Calculated properties

crystal  symmetry  system  theory  remark  result  experiment
La2Ag3Au4  Fmmm, orthorhombic  -  DFT-r2SCAN  -  energy above hull 56 meV/atom; cohesive energy 3.89 eV/atom; states at Fermi level 0.56 per eV per atom; unenhanced Sommerfeld coefficient 11.79 mJ/(mol K²); density 11.87 g/cm³; formation energy with spin-orbit coupling -0.535 eV/atom  -
Hf3VIn2C2  P3m1, trigonal  -  DFT-r2SCAN  -  energy above hull 45 meV/atom; cohesive energy 6.16 eV/atom; states at Fermi level 0.33 per eV per atom; unenhanced Sommerfeld coefficient 6.24 mJ/(mol K²); density 10.47 g/cm³; formation energy with spin-orbit coupling -0.687 eV/atom  -
Ca3Pd2In2  Pbcm, orthorhombic  -  DFT-r2SCAN  -  energy above hull 0.0 meV/atom; cohesive energy 3.47 eV/atom; states at Fermi level 0.42 per eV per atom; unenhanced Sommerfeld coefficient 6.93 mJ/(mol K²); density 5.32 g/cm³  -
SrPdAuSi2  I-4m2, tetragonal  -  PBEsol+DMFT  -  electronic heat capacity coefficient γ 4.780 mJ/(mol K²)  -
VPt3  Pm-3m, cubic  ε = +2% along [111], all other strain components zero  PBEsol+DMFT  -  electronic heat capacity coefficient γ 44.44 mJ/(mol K²)  -
KInF4  Pnma  -  DFT-r2SCAN  -  vibrational entropy (50 K) 19.8 J/(mol K); vibrational entropy (100 K) 60.6 J/(mol K); vibrational entropy (200 K) 129.6 J/(mol K); vibrational entropy (298 K) 179.4 J/(mol K); vibrational entropy (600 K) 277.2 J/(mol K); vibrational entropy (1000 K) 351.6 J/(mol K)  -
Co3Ga2Ge2  Immm, orthorhombic  -  PBEsol+DMFT  -  electronic heat capacity coefficient γ 9.128 mJ/(mol K²)  -
Sc4Ir3RhPt4Zn4  P-43m, cubic  -  PBEsol+DMFT  -  electronic heat capacity coefficient γ 9.89 mJ/(mol K²)  -
Nb2B  R-3m, rhombohedral  same cell size and shape as Zr2B  PBEsol+DMFT  -  electronic heat capacity coefficient γ 10.692 mJ/(mol K²)  -
Bi3SbS6  P21/m, monoclinic  -  r2SCAN+rVV10  -  isochoric heat capacity (50 K) 92 J/(mol K); isochoric heat capacity (100 K) 166 J/(mol K); isochoric heat capacity (200 K) 221 J/(mol K); isochoric heat capacity (298 K) 236 J/(mol K); isochoric heat capacity (600 K) 246 J/(mol K); isochoric heat capacity (1000 K) 248 J/(mol K)  -
Ba2Pd6Sb  C2/m, monoclinic  -  DFT-r2SCAN  -  energy above hull 75 meV/atom; cohesive energy 4.03 eV/atom; states at Fermi level 0.60 per eV per atom; unenhanced Sommerfeld coefficient 12.69 mJ/(mol K²); density 8.94 g/cm³; formation energy with spin-orbit coupling -0.559 eV/atom  -
orthorhombic dinickel silicide (Ni2Si)  -  -  r2SCAN, harmonic, at constant volume  -  harmonic heat capacity at 298 K by r2SCAN 66.0 J/(mol K)  heat capacity = 72.57 J/(mol K) (298.15 K)
Ag2CdO4  I41/amd  -  DFT-r2SCAN  -  vibrational entropy (50 K) 21.0 J/(mol K); vibrational entropy (100 K) 56.7 J/(mol K); vibrational entropy (200 K) 119.7 J/(mol K); vibrational entropy (298 K) 170.8 J/(mol K); vibrational entropy (600 K) 278.6 J/(mol K); vibrational entropy (1000 K) 364.0 J/(mol K)  -
C4H12Cl2FeO4  P21/c  -  r2SCAN+rVV10  -  isochoric heat capacity (50 K) 55 J/(mol K); isochoric heat capacity (100 K) 117 J/(mol K); isochoric heat capacity (200 K) 191 J/(mol K); isochoric heat capacity (298 K) 246 J/(mol K); isochoric heat capacity (600 K) 363 J/(mol K); isochoric heat capacity (1000 K) 444 J/(mol K)  -
NbW  P4/nmm, tetragonal  -  PET-OMAD-S (machine-learned potential)  -  lowest optical phonon at the zone centre (negative if imaginary) 119.7 cm⁻¹; mean linear thermal expansion coefficient at 300 K 5.978 10⁻⁶/K; mean Grüneisen parameter at 300 K 1.590; heat capacity at constant pressure at 300 K 47.74 J/(mol K); entropy at 298.15 K 66.24 J/(mol K)  -
HgZnTe2  Pna21, orthorhombic  -  r2SCAN+rVV10  -  vibrational entropy (50 K) 43.6 J/(mol K); vibrational entropy (100 K) 89.6 J/(mol K); vibrational entropy (200 K) 150.8 J/(mol K); vibrational entropy (298 K) 189.2 J/(mol K); vibrational entropy (600 K) 258.0 J/(mol K); vibrational entropy (1000 K) 308.4 J/(mol K)  -
ZnCr5Se8  F-43m, cubic  -  DFT-r2SCAN  -  vibrational entropy (50 K) 46 J/(mol K); vibrational entropy (100 K) 151 J/(mol K); vibrational entropy (200 K) 336 J/(mol K); vibrational entropy (298 K) 462 J/(mol K); vibrational entropy (600 K) 699 J/(mol K); vibrational entropy (1000 K) 875 J/(mol K)  -
Y3Cu4Ge2Si2  Immm, orthorhombic  -  DFT-r2SCAN  -  energy above hull 27 meV/atom; cohesive energy 4.77 eV/atom; states at Fermi level 0.20 per eV per atom; unenhanced Sommerfeld coefficient 5.3 mJ/(mol K²); density 6.35 g/cm³  -
Ta2NbRu3  Pmma, orthorhombic  -  DFT-r2SCAN  -  energy above hull 47 meV/atom; cohesive energy 7.22 eV/atom; states at Fermi level 0.51 per eV per atom; unenhanced Sommerfeld coefficient 7.14 mJ/(mol K²); density 13.33 g/cm³; formation energy with spin-orbit coupling -0.349 eV/atom  -
La2Zn5Sn  Cmcm, orthorhombic  -  DFT-r2SCAN  -  energy above hull 1 meV/atom; cohesive energy 2.83 eV/atom; states at Fermi level 0.47 per eV per atom; unenhanced Sommerfeld coefficient 8.80 mJ/(mol K²); density 6.96 g/cm³; formation energy with spin-orbit coupling -0.522 eV/atom  -
Tl3U3ZrS8  R-3m, rhombohedral  -  r2SCAN+rVV10  -  energy above hull 63 meV/atom; cohesive energy 5.13 eV/atom; states at Fermi level 0.18 per eV per atom; unenhanced Sommerfeld coefficient 6.3 mJ/(mol K²); density 6.79 g/cm³; formation energy with spin-orbit coupling -1.381 eV/atom  -
ScMnRhSi2  I-4m2  -  DFT-r2SCAN  -  energy above hull 5 meV/atom; cohesive energy 5.25 eV/atom; states at Fermi level 0.33 per eV per atom; unenhanced Sommerfeld coefficient 3.95 mJ/(mol K²); density 5.59 g/cm³  -
VFeSb  P63/mmc  -3% uniaxial strain along [1-100]  PBEsol+DMFT  -  electronic heat capacity coefficient γ 17.523 mJ/(mol K²)  -
Nb2SnB3  Cmmm, orthorhombic  -  r2SCAN, harmonic, at constant volume  -  harmonic heat capacity at 298 K by r2SCAN 109.2 J/(mol K)  -
LaGe3  R-3m, rhombohedral  -  DFT-r2SCAN  -  energy above hull 101 meV/atom; cohesive energy 4.36 eV/atom; states at Fermi level 0.43 per eV per atom; unenhanced Sommerfeld coefficient 4.04 mJ/(mol K²); density 6.74 g/cm³  -
NbNi4Ag  F-43m  -  PBEsol+DMFT  -  electronic heat capacity coefficient γ 11.316 mJ/(mol K²)  -
ZrCoAs  Pnma, orthorhombic  -  DFT-r2SCAN  -  energy above hull 35 meV/atom; cohesive energy 5.28 eV/atom; states at Fermi level 0.19 per eV per atom; unenhanced Sommerfeld coefficient 1.35 mJ/(mol K²); density 8.27 g/cm³  -
La4Ir3RhAu2  Cm, monoclinic  -  PBEsol+DMFT  -  electronic heat capacity coefficient γ 14.81 mJ/(mol K²)  -
Co2GaGe  Fm-3m, cubic  +4.5% (001) biaxial strain  PBEsol+DMFT  -  electronic heat capacity coefficient γ 15.452 mJ/(mol K²)  -
Ag3Ga11  Cm, monoclinic  -  DFT-r2SCAN  -  energy above hull 95 meV/atom; cohesive energy 2.75 eV/atom; states at Fermi level 0.23 per eV per atom; unenhanced Sommerfeld coefficient 7.7 mJ/(mol K²); density 6.81 g/cm³  -
amorphous hafnium zirconium tantalum aluminum oxide (Zr/(Hf+Zr+Ta+Al) = 0.24, Ta/(Hf+Zr+Ta+Al) = 0.15, Al/(Hf+Zr+Ta+Al) = 0.09)  -  -  r2SCAN+rVV10  a learned potential made the glass  vibrational entropy at 300 K 2.33 k_B per atom; zero-point energy 70.0 meV/atom  -
ZrTa5Nb6  Immm  -  DFT-r2SCAN  -  energy above hull 43 meV/atom; cohesive energy 6.97 eV/atom; states at Fermi level 1.44 per eV per atom; unenhanced Sommerfeld coefficient 40.8 mJ/(mol K²); density 11.69 g/cm³; formation energy with spin-orbit coupling 0.034 eV/atom  -